## C3H5N5O in P2_1/c
r²SCAN+rVV10 results
computed energy gap: 3.9 eV

## Li2Gd2Sb2Se9 in Pbam
HSE06 results
computed energy gap: 0.8 eV